formula & space group & method & net moment [μB/formula unit] \\
\hline
monoclinic TiV₂O₇ & C2 & DFT-r2SCAN & 0.00 \\